compound & space group & method & result \\
\hline
InGaSb2 & P3m1 & PET-OMat-S (machine-learned potential) & unit cell volume 133.5 Å³; number of atoms in the cell 4 \\
manganese oxide MnO2 & P4_2nm & r2SCAN meta-GGA & unit cell volume (6 atoms) 55.22 Å³ \\
Au-Li-Zn compound Au2LiZn4 & R-3m & r2SCAN+SOC & unit cell volume (hexagonal axes, 21 atoms) 334.8 Å³ \\
calcium zirconium sulfide Ca6ZrS8 & Fm-3m & MS-B86bl & conventional cell volume 1505 Å³; number of atoms in the cell 60 \\
rubidium indium sulfide RbIn5S8 & C2/m & r2SCAN+rVV10 & cell volume 661.9 Å³; number of formula units Z 2 \\
LaScCN2O2 & P3m1 & GGA-PBEsol & volume of the conventional unit cell (Z = 1) 97.48 Å³ \\
ordered ZnS0.5Te0.5 & P3m1 & SevenNet-0 (machine-learned potential) & unit cell volume (4 atoms) 99.21 Å³; volume per atom 24.80 Å³ \\
Ta4AlC3 MAX phase & - & LAK & volume of the unit cell 207.8 Å³; number of atoms in the cell 16 \\
β-K3AlF6 & I4/m & vdW-DF-cx & volume of the unit cell (100 atoms) 1543 Å³ \\
ordered Ba0.5Ca0.5F2 & R-3m & PET-MAD-S 1.6+D3(BJ) (machine-learned potential) & volume of the conventional unit cell (hexagonal axes, 18 atoms) 295.8 Å³ \\
In2Al2P3As & R3m & HISS & unit-cell volume (hexagonal axes) 558.8 Å³; number of formula units Z 3 \\
CsBa2SnS4Cl & P21/c & GGA-PBE & cell volume V 1156 Å³; number of atoms in the cell 36 \\